{"formula": "Sc3As2Se", "sg": "Immm", "xc": "r2SCAN meta-GGA", "bulk elastic modulus [GPa]": 90}
{"formula": "NiP4O11", "sg": "P-1", "xc": "r2SCAN+U", "bulk elastic modulus [GPa]": 40}
{"formula": "Sc3Co2Zn", "sg": "P4/mmm", "xc": "DFT (PBEsol)", "remark": "not the ground state; doubtful", "bulk elastic modulus [GPa]": 109}
{"formula": "YAu3", "sg": "Pmmn", "xc": "r2SCAN meta-GGA", "bulk elastic modulus [GPa]": 112}
{"formula": "YCrTeO6", "sg": "P-31c", "xc": "r2SCAN+U", "bulk elastic modulus [GPa]": 162}
{"formula": "Ca2AgInSe4", "sg": "I-42m", "xc": "DFT (PBEsol)", "bulk elastic modulus [GPa]": 42}
{"formula": "VMo2C2", "sg": "R-3m", "xc": "r2SCAN meta-GGA", "bulk elastic modulus [GPa]": 293}
{"formula": "HfNiRuZn", "sg": "Pmmm", "xc": "r2SCAN meta-GGA", "bulk elastic modulus [GPa]": 186}
{"formula": "Ba4AuIn3", "sg": "P4/mmm", "xc": "r2SCAN meta-GGA", "bulk elastic modulus [GPa]": 25}
{"formula": "ErPdSb", "sg": "F-43m", "xc": "B3LYP", "bulk elastic modulus [GPa]": 88}
{"formula": "La3Rh4Sn13", "sg": "Pm-3n", "xc": "r2SCAN meta-GGA", "bulk elastic modulus [GPa]": 90}
{"formula": "CoNiPt2", "sg": "Pmmm", "case": "1 + 1 superlattice", "xc": "EAM (force field)", "bulk elastic modulus [GPa]": 224}
{"formula": "ScNbPd2Sn2", "sg": "Pmn21", "xc": "r2SCAN meta-GGA", "bulk elastic modulus [GPa]": 126}
{"formula": "MoSeS", "sg": "P-6m2", "xc": "r2SCAN+rVV10", "bulk elastic modulus [GPa]": 54}
{"formula": "SrY2CrN4", "sg": "Cmcm", "xc": "r2SCAN meta-GGA", "bulk elastic modulus [GPa]": 136}
{"formula": "Zr3IrCu2Al3", "sg": "P-62m", "xc": "r2SCAN meta-GGA", "bulk elastic modulus [GPa]": 142}
{"formula": "Ta3Te4Se2", "sg": "C2/m", "xc": "r2SCAN+rVV10", "bulk elastic modulus [GPa]": 38}
{"formula": "Ga2In2As3Sb", "sg": "P3m1", "xc": "DFT (PBEsol)", "bulk elastic modulus [GPa]": 57}
{"formula": "Pr3ReO8", "sg": "P2_1/c", "xc": "r2SCAN meta-GGA", "bulk elastic modulus [GPa]": 140}
{"formula": "SbTeS3", "sg": "P2_1/m", "xc": "r2SCAN+rVV10", "bulk elastic modulus [GPa]": 34}
{"formula": "C34H26Co2N8O10", "sg": "P-1", "xc": "r2SCAN+rVV10", "bulk elastic modulus [GPa]": 23}
{"formula": "La3Cu2Zn3", "sg": "Cmcm", "xc": "r2SCAN meta-GGA", "bulk elastic modulus [GPa]": 52}
{"formula": "Gd2BiO2", "sg": "I4/mmm", "xc": "r2SCAN meta-GGA", "bulk elastic modulus [GPa]": 73}
{"formula": "La6AsP5", "sg": "C2/m", "xc": "r2SCAN+rVV10", "bulk elastic modulus [GPa]": 77}